First-principles data

- LiSi2P3 (Imm2): HSE06 E_form -0.35 eV per atom
- Ba2IrCu intermetallic (Amm2): r2SCAN E_form -0.13 eV per atom
- iron gallium fluoride FeGaF5 (C2/m): r²SCAN+U E_form -2.73 eV per atom
- Ti2SiO6 (Pnma): r2SCAN E_form -3.15 eV per atom
- silver aluminum fluoride Ag4AlF7 (C2/m): r2SCAN E_form -2.04 eV per atom
- LuScSi2 (Amm2): MS-B86bl (remark: doubtful: it includes the strain energy of another functional's geometry) E_form -0.78 eV per atom
- C8H5BrCl3N3 (P21/m): r²SCAN+rVV10 E_form 0.01 eV per atom
- SrCuScTe2Se (Cmcm): r²SCAN+rVV10 E_form -1.44 eV per atom
- indium aluminum antimonide In3Al4Sb7 (R3m): HSE06 (remark: doubtful: it includes the strain energy of another functional's geometry) E_form -0.24 eV per atom
- DyAg(C2O4)(SO4)·H2O (C2/m): r²SCAN+rVV10 E_form -1.69 eV per atom
- Hf5Ta intermetallic (P-62m): HSE06 (remark: doubtful: it includes the strain energy of another functional's geometry) E_form 0.10 eV per atom
- aluminum hafnium nitride AlHf3N2 (P63/mmc): r2SCAN E_form -1.41 eV per atom
- Pd2SbTe (P-6m2): r²SCAN+rVV10 E_form -0.40 eV per atom
- wurtzite AlSb (P63mc): PET-OMat-S (machine-learned potential) E_form -0.14 eV per atom; vs measured: AlSb (zincblende, F-43m): formation enthalpy -50.2 kJ/mol, or -0.26 eV/atom (300 K)
- WGaS4 (C2/m): r2SCAN E_form -0.59 eV per atom
- samarium copper antimonide SmCuSb2 (P4/nmm): PBEsol E_form -0.70 eV per atom
- InAlBSb3 (Cc): PET-OMat-S (machine-learned potential) E_form 0.16 eV per atom
- Rb6PtGe2O2S6 (P-1): rev-vdW-DF2 E_form -1.20 eV per atom
- AcMg4Tl2 (P42/mnm): r2SCAN E_form -0.25 eV per atom
- barium cobalt germanide Ba2Co5Ge4 (C2/m): r2SCAN E_form -0.27 eV per atom
- Nb5Rh (Cmmm): r2SCAN E_form -0.20 eV per atom
- AlSn3C3N (Pm): LDA (remark: doubtful: it includes the strain energy of another functional's geometry) E_form 0.31 eV per atom
- Al3Te2 (R-3m): PBEsol E_form -0.08 eV per atom
- strontium chromium thorium nitride SrCrThN4 (P21/m): r2SCAN E_form -1.22 eV per atom